DFT results

Sc2Ag2Cu2MgIn (space group P-4m2, no. 115) / DFT-LDA / volume of the unit cell 133.5 Å³ / number of atoms in the cell 8
La2Cu2Sn (space group Immm, no. 71) / r2SCAN+rVV10+SOC / volume of the unit cell (Z = 2) 233.9 Å³
KMo2O4 (space group P-1) / hybrid DFT (HSE06) / volume of the unit cell 191.0 Å³ / number of formula units Z 2
diyttrium carbide electride (space group R-3m, no. 166) / r2SCAN+SOC / volume of the unit cell (hexagonal axes, Z = 3) 208.5 Å³
Ag3Ge5P6 (space group I-43m) / DFT (r2SCAN) / volume of the unit cell (Z = 4) 1112 Å³
PdGa7 (space group Fm-3m, no. 225) / DFT (r2SCAN) / volume of the unit cell 530.7 Å³ / number of formula units Z 4
CaScSeS (space group R3m, no. 160) / DFT (PBEsol) / volume of the unit cell (hexagonal axes, 12 atoms) 246.9 Å³ / volume per atom 20.57 Å³
B1 cesium chloride / r2SCAN+rVV10 / volume of the unit cell 331.9 Å³ / number of atoms in the cell 8 / volume per atom 41.49 Å³
LaPt (space group P63/mmc) / hybrid DFT (HSE06) / volume of the unit cell (4 atoms) 106.5 Å³
BaZnGeSb2 (space group P-6m2, no. 187) / DFT (PBEsol) / volume of the unit cell (Z = 2) 325.9 Å³
LaAgSb2O5 (space group P21/c, no. 14) / r2SCAN+rVV10 / volume of the unit cell (72 atoms) 1111 Å³
NiPd2Fe (space group P4/mmm) / EAM (force field) / volume of the unit cell 53.05 Å³ / number of formula units Z 1 / volume per atom 13.26 Å³
BaCa5Sr2Ta4O18 (space group P-6, no. 174) / MACE-MPA-0 (machine-learned potential) / volume of the unit cell (30 atoms) 464.8 Å³
CuNbO3F (space group P-1, no. 2) / r2SCAN+rVV10 / volume of the unit cell (Z = 2) 146.8 Å³ / volume per atom 12.23 Å³
GaSc3O6 (space group R3, no. 146) / DFT (PBE) / volume of the unit cell (hexagonal axes) 344.8 Å³ / number of atoms in the cell 30
HfVO4 (space group Cmmm) / DFT (r2SCAN) / volume of the unit cell (12 atoms) 134.0 Å³
SnSiO4 (space group C2221) / AM05 / volume of the unit cell 369.3 Å³ / number of formula units Z 4
titanium ditelluride (TiTe2) (space group Pbcn, no. 60) / DFT-LDA / volume of the unit cell (12 atoms) 308.5 Å³ / volume per atom 25.71 Å³
La2WO6 (space group C2/m, no. 12) / PET-OMat-S (machine-learned potential) / volume of the unit cell (36 atoms) 541.4 Å³
Al4Sb3Bi (space group Pmm2) / DFT (PBEsol) / volume of the unit cell (8 atoms) 239.7 Å³ / volume per atom 29.96 Å³
Mg4La2NdAg4 (space group Immm, no. 71) / DFT (PBEsol) / volume of the unit cell 529.8 Å³ / number of formula units Z 2 / volume per atom 24.08 Å³
cesium osmiamate (CsOsO3N) (space group C2/m, no. 12) / DFT (r2SCAN) / volume of the unit cell (24 atoms) 498.7 Å³
Be2BPO6 (space group P21, no. 4) / DFT (r2SCAN) / volume of the unit cell 167.6 Å³ / number of formula units Z 2
LiSiBS4 (space group I-4, no. 82) / DFT (r2SCAN) / volume of the unit cell 250.5 Å³ / number of atoms in the cell 14
Ca2Fe6O11 (space group R32) / r2SCAN+U / volume of the unit cell (hexagonal axes, 171 atoms) 2009 Å³
platinum silicide (PtSi) (space group P213, no. 198) / DFT (r2SCAN) / volume of the unit cell 120.1 Å³ / number of atoms in the cell 8
HfNbSi2 (space group Pmmm, no. 47) / DFT (PBEsol) / volume of the unit cell 64.66 Å³ / number of formula units Z 1
PbSi3C2Ge2 (space group P3m1, no. 156) / rVV10 / volume of the unit cell 137.3 Å³ / number of formula units Z 1
Cs3LiAg2Bi2 (space group C2/m, no. 12) / DFT (r2SCAN) / volume of the unit cell 636.2 Å³ / number of atoms in the cell 16 / volume per atom 39.76 Å³
HfTi2Ru (space group P4/mmm, no. 123) / PET-OMat-S (machine-learned potential) / volume of the unit cell (4 atoms) 68.18 Å³ / volume per atom 17.05 Å³
rutile cobalt difluoride / r2SCAN+U / volume of the unit cell (Z = 2) 70.14 Å³
Mg3PoSe2 (space group Cc, no. 9) / r2SCAN+rVV10 / volume of the unit cell (24 atoms) 698.2 Å³